Calculated properties

crystal  space group  case  method  remark  surface energy [J m-2]
Ag2MnCr2Se6 (001)  C2/m  outermost layer a half layer of Ag, subsurface 3 Se  DFT (r2SCAN)  -  0.44
Ca2PtInGaAs3 (20-21)  P-6m2  -  r2SCAN+rVV10  -  1.05
TaTe3 (010)  Cmcm  -  vdW-DF-cx  -  0.28
KSrCeSbO6 (331)  F-43m  -  DFT (r2SCAN)  may be polar  1.44
SrPd2In  P63/mmc  (11-20) surface, 9.2 Å film  DFT (r2SCAN)  -  0.93
BaSnSb2  Pnma  (201) surface  r2SCAN+rVV10  perhaps lowered by a distortion  0.50
Pd2Al (100)  Pnma  outermost layer Pd, subsurface Pd and Al  DFT (r2SCAN)  -  1.75
Pb5Sn2Se7 (010)  C2/m  thickness t = 13.4 Å  DFT (LDA)  doubtful: it includes the strain energy of another functional's geometry  0.40
Gd3Pd4 (14-50)  R-3  -  DFT (r2SCAN)  -  1.12
Ti3GeN (131)  Cmcm  -  r2SCAN+rVV10  -  2.36
Tm2MgSe4  Fd-3m  (110) surface, ending in half a plane of Tm over Se  r2SCAN+rVV10  -  1.06
Fe8Co2Si (100)  C2/m  thickness t = 6.9 Å  hybrid DFT (HSE06)  doubtful: it includes the strain energy of another functional's geometry  2.40
ordered GeSe0.5S0.5 (001)  P2_1/m  outermost layer Ge, subsurface Se  r2SCAN+rVV10  -  0.25
Zr4AgZn (110)  P4/mmm  thickness t = 4.6 Å  hybrid DFT (HSE06)  doubtful: it includes the strain energy of another functional's geometry  1.73
LiGaGe6 (21-30)  P6_1  -  r2SCAN+rVV10  perhaps lowered by a distortion  1.04
Sc3TaOs4 (310)  Im-3m  -  DFT (r2SCAN)  -  2.74
ordered Zr0.6Ti0.4N (010)  Immm  thickness t = 8.9 Å  r2SCAN+D3(BJ)+SOC  -  1.91
BaCuInF7 (100)  C2/c  -  DFT (r2SCAN)  perhaps lowered by a distortion  0.55
MgSb2 (110)  I4_122  -  DFT (r2SCAN)  -  0.41
ScHfN2  I41/amd  (001) surface  DFT (r2SCAN)  -  1.59
Mg2Rh3In  P4/mmm  (110) surface, 6.6 Å film  PET-OMat-S (machine-learned potential)  -  1.41
Ta2AgAl3 (10-10)  P6_3/mmc  thickness t = 4.5 Å  r2SCAN+SOC  doubtful: it includes the strain energy of another functional's geometry  2.23
Sc3ZrO (100)  Cm  -  r2SCAN+rVV10  -  1.64
Ni3GaTe2 (0001)  P6_3/mmc  spin-unpolarized  r2SCAN+rVV10  -  0.23
Be2Mn2Al3Ir5Se16 (10-1)  P2/m  -  DFT (r2SCAN)  may be polar  0.79
delafossite AgScO2 (01-12)  R-3m  -  DFT (r2SCAN)  -  0.85
PaMn2Ga2 (101)  I4/mmm  -  DFT (r2SCAN)  -  1.98
NiTa2O6  P42/mnm  (001) surface, 9.0 Å film  HSEsol  doubtful: it includes the strain energy of another functional's geometry  2.51
Ag2Ti2P2S11  Pnma  (101) surface, ending in 2 S over AgS  r2SCAN+rVV10  -  0.40
Li6TlSn8Br24  P-1  (100) surface  DFT (r2SCAN)  perhaps lowered by a distortion  0.07
In3AsS3 (11-3)  Cm  -  r2SCAN+rVV10  -  0.62
LaYV2O8 (100)  I-4m2  outermost layer 2 O, subsurface LaYV2O4  DFT (r2SCAN)  -  0.55